Simulation summary

compound & space group & system & theory & remark & result \\
\hline
RbAcS2 & P63/mmc, no. 194 & - & DFT-HSE06 & - & elastic Debye temperature 209.7 K \\
LiHoS2 & R-3m, no. 166 & - & r2SCAN shifted to the HSE06 gap & 4f levels left out & onset of direct absorption at 1 per μm 4.01 eV; calculated onset above band gap 1.13 eV; onset of direct absorption at 10 per μm 4.04 eV; direct absorption at 589 nm 0.00 per μm; efficiency of an ideal solar cell 0.5 μm thick by direct absorption 0.0 % \\
Pb2MnNpS5 & Cmc21, no. 36 & - & DFT-r2SCAN & - & calculated band gap 1.12 eV \\
CdP2O6N2H6 & P3, no. 143 & - & DFT-HSE06 & - & calculated band gap 6.21 eV \\
FeOsRhGe & F-43m, no. 216 & - & DFT-PBEsol & - & elastic Debye temperature 351.6 K \\
RbPuBrCl3 & C2/m, no. 12 & - & r2SCAN+rVV10 shifted to the HSE06 gap & - & refractive index at long wavelengths 1.74; electronic permittivity 3.02; refractive index at 589 nm 1.77; birefringence at long wavelengths 0.032; birefringence at 589 nm 0.041; Abbe number 34 \\
BaGe3(10-10) surface & P63/mmc, no. 194 & - & r2SCAN+rVV10 & - & work function 2.15 eV \\
RbKVSe2S & C2/m & - & r2SCAN+rVV10 & - & calculated band gap 0.81 eV \\
Pt2Cu3 & R-3m, no. 166 & - & MEAM (force field) & - & bulk modulus 187 GPa \\
SbGaSSe2 & R3m, no. 160 & - & PBEsol+D3 & - & lowest optical phonon at the zone centre (negative if imaginary) 24.37 cm⁻¹ \\
GaGeBr3 & Cmcm, no. 63 & - & DFT-HSE06 & - & calculated least direct gap 2.67 eV; calculated band gap with spin-orbit coupling 2.42 eV \\
W2Ru5Al & Amm2, no. 38 & - & PET-OMAD-S (machine-learned potential) & - & bulk modulus 282 GPa \\
gallium bismuthide & P21/m, no. 11 & - & r2SCAN+rVV10 & - & resistivity times mean free path along worst axis 22.8 ×10⁻¹⁶ Ω m² \\
InSbSe & Pm, no. 6 & free-standing 2D crystal, 1-layer slab & r2SCAN+D3(BJ) & - & cleavage energy 0.26 J/m2 \\
AgCoPO4 & I-4, no. 82 & - & DFT-HSE06 & - & sizes of the largest moments within atomic spheres (Co) 2.55 μB \\
Na3AgPu2Se6 & C2/m, no. 12 & - & r2SCAN+rVV10 shifted to the HSE06 gap & - & refractive index at 589 nm (along b) 2.17; refractive index at 589 nm (at 6° from a) 2.21; refractive index at 589 nm (nearly perpendicular to the ab plane) 2.58 \\
Ba3Pt2Bi7 & P2/m, no. 10 & - & r2SCAN+rVV10 & - & electrons per atom (filled shells, Bi 6p) 3.6; band centre from the Fermi level (filled shells, Bi 6p) -2.73 eV \\
lanthanum beryllate & C2/c, no. 15 & p-type carriers & r2SCAN + spin-orbit coupling & - & highest power factor over relaxation time (300 K) 11 ×10¹⁰ W/(m K² s); highest power factor over relaxation time (600 K) 25 ×10¹⁰ W/(m K² s); highest power factor over relaxation time (900 K) 33 ×10¹⁰ W/(m K² s) \\
Ba2Ag7In12 & P-6, no. 174 & - & DFT-r2SCAN & - & mean Bader charge (Ba) 1.26 e; mean Bader charge (Ag) -0.56 e; mean Bader charge (In) 0.12 e \\
Ca3Co2Cu2As4 & P-3m1, no. 164 & - & DFT-r2SCAN & - & mean Bader basin volume (Ca) 13.6 Å³; mean Bader basin volume (Co) 14.8 Å³; mean Bader basin volume (Cu) 17.0 Å³; mean Bader basin volume (As) 27.2 Å³ \\
alpha-magnesium sesquicarbide & - & (001) biaxial strain, ε = -2% & HSE06+BSE & - & binding energy of the lowest direct exciton 0.713 eV; energy of the lowest bright exciton 3.050 eV; refractive index at 589 nm with excitons 2.605 \\
Ca5Cu2Ir2O12 & P1, no. 1 & - & DFT-HSE06 & - & calculated least direct gap 1.70 eV \\
EuCoOSe & P63mc, no. 186 & - & DFT-r2SCAN & - & absorption of a small sphere in water (400 to 700 nm) 6.9 μm²/μm³; absorption of a small sphere in water (700 to 1350 nm) 11 μm²/μm³ \\
aluminum diboride & P6/mmm, no. 191 & fixed MgB2 cell & MACE-MPA-0 (machine-learned potential) & - & elastic constant C11 255.5 GPa; elastic constant C12 89.29 GPa; elastic constant C13 57.42 GPa; elastic constant C33 368.8 GPa; elastic constant C44 -17.78 GPa \\